Calculated properties

formula & symmetry & theory & total spin magnetisation (μ₀M_spin) [T] \\
\hline
CrCu7 & Fm-3m & r2SCAN + spin-orbit coupling & 0.52 \\
SrZnMnF6 & P312 & r2SCAN + spin-orbit coupling & 0.44 \\